Simulation summary

orthorhombic Zn<sub>2</sub>ZrY (space group Amm2) / HISS / density of states within about 0.2 eV of the Fermi level: 0.750 states/eV per atom / mean Fermi velocity: 2.820 10⁵ m/s
monoclinic ZrIn<sub>2</sub>F<sub>6</sub> (space group C2/m), -2% uniaxial strain along [100] / r2SCAN / energy relative to the unstrained cell: 1.128 meV/atom / uniaxial stress, positive in tension: -0.915 GPa
monoclinic Au<sub>5</sub>Hf (space group C2/m) / r2SCAN / states at the Fermi level per eV per atom of its element (Hf 5d): 1.05 / states at the Fermi level per eV per atom of its element (Au 5d): 0.10
Ba2Bi2O2Se3 (space group C2/m) / SevenNet-l3i5 (machine-learned potential) / bulk modulus: 29 GPa
TbHg (space group Pm-3m) / r2SCAN / bulk modulus: 74 GPa
HfZr3Ru4 (space group R-3m) / r2SCAN / states at the Fermi level per eV per atom of its element (Hf 5d): 0.16 / states at the Fermi level per eV per atom of its element (Zr 4d): 0.19 / states at the Fermi level per eV per atom of its element (Ru 4d): 0.16
hexagonal ZnLiGe (space group P-6m2) / r2SCAN / unscreened plasma energy of free electrons: 4.04 eV / least unscreened plasma energy over polarisations: 2.61 eV / lowest plasmon: 14.29 eV / sunlight absorbed by an opaque piece: 49 % / daylight through a 10 nm film: 16 % / width of hyperbolic range: 0.00 eV
monoclinic Rh<sub>5</sub>Si<sub>4</sub> (space group P2<sub>1</sub>/m) / r2SCAN / magnetic moment: 0.00 μB per atom
monoclinic Ni<sub>3</sub>Y<sub>3</sub>Ge (space group C2/m) / r2SCAN / formation energy: -0.52 eV per atom
hexagonal IrMg<sub>3</sub> (space group P6<sub>3</sub>cm) / r2SCAN / elastic constant (C11): 135 GPa / elastic constant (C12): 67.4 GPa / elastic constant (C13): 45.5 GPa / elastic constant (C33): 146 GPa / elastic constant (C44): 29.4 GPa
orthorhombic AgLa<sub>2</sub>Si (space group Amm2) / r2SCAN / elastic constant (C44): 16.2 GPa / elastic constant (C55): 24.1 GPa / elastic constant (C66): 35.8 GPa
monoclinic CaCo<sub>2</sub>P<sub>2</sub>O<sub>8</sub> (space group C2/c) / r2SCAN+U / field gradient Vzz (Ca): 1.47 ×10²¹ V/m² / field gradient's asymmetry (Ca): 0.99 / quadrupole coupling size (Ca): 1.46 MHz / highest NQR line (Ca): 0.279 MHz
trigonal PtTlAsO<sub>6</sub> (space group P312) / HSE12 / calculated smallest direct gap: 2.510 eV
cubic Pt<sub>2</sub>Y<sub>2</sub>O<sub>7</sub> (space group Fd-3m), electrons / r2SCAN + SOC / highest power factor over relaxation time (300 K): 8.5 ×10¹⁰ W/(m K² s) / highest power factor over relaxation time (600 K): 21 ×10¹⁰ W/(m K² s) / highest power factor over relaxation time (900 K): 32 ×10¹⁰ W/(m K² s)
monoclinic PuCsGeSe<sub>3</sub> (space group P2<sub>1</sub>/m) / r2SCAN+rVV10 / magnetisation: 0.29 T
tetragonal AmBiO<sub>2</sub>Cl<sub>2</sub> (space group P4mm) / r2SCAN / magnetisation: 0.63 T